Calculated properties

Calculations on SnP₂Se₆ [R3, #146] with PBEsol, with the gap widened to HSE06's yield an electronic permittivity with the gap widened to HSE06's of 8.4 and a static permittivity with the gap widened to HSE06's of 12.7.